Y₂K₂H₅ (R-3m, rhombohedral); PBE; total spin moment: 0.00 μB/formula unit
MnLa₃Si₅ (P-62c, hexagonal); r2SCAN; net moment: 0.00 μB/formula unit
Ti₂BiKO₆ (I4mm, tetragonal); r2SCAN+rVV10; net magnetic moment: 0.00 μB per formula unit
InGa3Te4 (R3m); HSE06+D3; magnetic moment per formula unit: 0.00 μB
Ca2CuSe3 (P63/mcm); r2SCAN; net magnetic moment: 1.00 μB per formula unit
Ga₂Mg₃Se₆ (R3, rhombohedral); r2SCAN+rVV10; net magnetic moment: 0.00 μB/formula unit
SnNaBr₃ (R-3, rhombohedral); r2SCAN+rVV10; total spin moment: 0.00 μB/formula unit
Zr5Sn3 (P63/mcm); r2SCAN; net magnetic moment per formula unit: 0.00 μB
Ti₂InCl₆ (C2/m, monoclinic); r2SCAN+U+rVV10 (remark: the magnetic order is undecided); magnetic moment per formula unit: 0.00 μB
Pt₃Fe (Pmmm, orthorhombic); PBE; total spin moment: 3.84 μB/formula unit
NASICON-type Na₃Sc₂P₃O₁₂ (Cc, monoclinic); HSE06; magnetic moment: 0.00 μB per formula unit
PuSi₃ (Pm-3m, cubic); HISS (remark: not the ground state); total spin moment per formula unit: 4.80 μB
CdRh₃Ba₂ (R-3m, rhombohedral); r2SCAN; total magnetic moment per formula unit: 0.00 μB
Mg₂Li₂GeO₅ (P2₁, monoclinic); r2SCAN; net magnetic moment: 0.00 μB per formula unit
SnLa₃ (Pm-3m, cubic); r2SCAN; magnetic moment per formula unit: 0.82 μB
Ni₃Cr₃SiP₂ (P-62m, hexagonal); r2SCAN; net moment: 9.48 μB/formula unit
C15 Al₂Sr; r2SCAN; total magnetic moment per formula unit: 0.00 μB
PdPtFeNb (I-4m2, tetragonal); r2SCAN (remark: another spin order may be lower); total magnetic moment: 1.97 μB/formula unit
ZrFe₃O₈ (Immm, orthorhombic); r2SCAN; total spin moment: 0.00 μB per formula unit
CrLiSe₂ (R-3m, rhombohedral); HISS (remark: other calculations of this phase find no net moment); total spin moment: 3.0 μB/formula unit
GaHf₅Sb₂ (I4/mcm, tetragonal); PBE; total magnetic moment per formula unit: 0.00 μB
IrP₂O₅ (Cmcm, orthorhombic); r2SCAN+rVV10; total spin moment: 0.00 μB/formula unit
FeMn₂B₂ (P4/mbm, tetragonal); r2SCAN; magnetic moment per formula unit: 6.53 μB
Mg₅Te₄S (I-4, tetragonal); r2SCAN+rVV10; magnetic moment per formula unit: 0.00 μB
Be₃B₁₄ (P1, triclinic); r2SCANh; net magnetic moment: 0.00 μB/formula unit
ZrIrSb (F-43m); PBE; magnetic moment per formula unit: 0.00 μB
orthorhombic NiTiSi; r2SCAN; magnetic moment per formula unit: 0.00 μB
NiSbF (Pmn2₁, orthorhombic); r2SCAN; magnetic moment: 0.00 μB/formula unit
Ni₃CoFe (Cmcm, orthorhombic); BEEF-vdW; magnetic moment: 6.17 μB/formula unit
HgCeRbO₃ (P-62m, hexagonal); r2SCAN; total magnetic moment: 0.00 μB/formula unit
AgCo₂Zr₂ (C2/m, monoclinic); PBEsol (remark: doubtful: two programs disagree under PBEsol); net magnetic moment: 0.30 μB/formula unit
ThNdGeP (I4₁md, tetragonal); r2SCAN (remark: 4f moments left out); net magnetic moment: 0.00 μB per formula unit